compound; symmetry; case; method; remark; result
Si(CN2)2 (silicon dicarbodiimide); Pn-3m; B substituting for Si (B(Si)); HSE06 hybrid DFT; "further charges may be stable; The perfect crystal gains by a distortion that a defect or a carrier set off in another calculation, so it is probably unstable at 0 K, and these numbers are for the undistorted form"; "0–0 transition energy for electron capture starting from charge state 0 4.82 eV; reorganisation energy λ for electron capture by a centre of charge 0 0.55 eV; average phonon energy for electron capture in charge state 0 160 meV; Huang–Rhys factor (lower bound) for electron capture in the 0 charge state 3.5; classical energy barrier to non-radiative electron capture by the defect in charge state 0 8.19 eV; emission maximum assuming radiative electron capture by a center of charge 0 4.26 eV"
Zr3O3N2; Cmcm; Ni substituting for Zr (Ni(Zr)), site 4c at 0 0.19 0.25; r2SCAN with HSE06 band edges; -; "0–0 transition energy for electron capture starting from charge state -1 2.44 eV; reorganisation energy λ for electron capture by a centre of charge -1 0.89 eV; average phonon energy for electron capture in charge state -1 67 meV; Huang–Rhys factor (lower bound) for electron capture in the -1 charge state 13.3; classical energy barrier to non-radiative electron capture by the defect in charge state -1 0.67 eV; emission maximum assuming radiative electron capture by a center of charge -1 1.55 eV"